At the r2SCAN level, Au1 B2 Fe3 (P6/mmm) shows a conventional cell volume (Z = 1) of 65.34 Å³.
According to mBEEF, Ca4 O10 Sn3 (I4/mmm) has a conventional cell volume of 456.9 Å³ and a number of atoms in the cell of 34.
According to PBEsol, Mn2 O8 Sr3 (R-3m) has a conventional cell volume (hexagonal axes, Z = 3) of 523.9 Å³.
According to r2SCAN, MgZn3Sb2S (P4/mmm) has a conventional cell volume of 167.8 Å³ and a number of atoms in the cell of 7.
According to SevenNet-l3i5 (machine-learned potential), O4 Ti1 V1 (P-42<sub>1</sub>m) has a conventional cell volume of 126.0 Å³, a number of formula units Z of 2 and a volume per atom of 10.50 Å³.
At the r2SCAN level, Ge2 Si6 Ta1 Ti2 Zr1 (C2) shows a conventional cell volume (24 atoms) of 364.5 Å³ and a volume per atom of 15.19 Å³.
At the r2SCAN level, RbGd2F7 (Cmmm) shows a conventional cell volume of 362.8 Å³ and a number of formula units Z of 2.
According to r2SCAN, Ga2 Mg1 S1 Se1 Te2 (P1) has a conventional cell volume of 197.5 Å³ and a number of atoms in the cell of 7.
According to r2SCAN, Bi1 Cl5 Sn1 (P2<sub>1</sub>/c) has a conventional cell volume of 856.5 Å³ and a number of formula units Z of 4.
According to r2SCAN, Ti3InC2 (P63/mmc) has a conventional cell volume (12 atoms) of 160.7 Å³.
According to MACE-MPA-0+D3(BJ) (machine-learned potential), In2 Se1 Te1 (Cm) has a conventional cell volume of 784.2 Å³ and a number of formula units Z of 6.
According to r2SCAN, O9 Ra1 Si3 Zr1 (P-6c2) has a conventional cell volume (28 atoms) of 409.9 Å³.
According to r2SCAN+rVV10, In1 Sb2 Se1 (Pm) has a conventional cell volume of 227.9 Å³ and a number of atoms in the cell of 8.
According to r2SCAN+rVV10, Nb1 O2 (Pbcn) has a conventional cell volume of 140.6 Å³ and a number of formula units Z of 4.
At the r2SCAN+rVV10 level, AlAsO4 (I41md) shows a conventional cell volume of 213.8 Å³ and a number of atoms in the cell of 24.
At the GFN1-xTB (tight binding) level, S3 Se5 W3 Zr1 (P3m1) shows a conventional cell volume of 230.9 Å³ and a number of formula units Z of 1.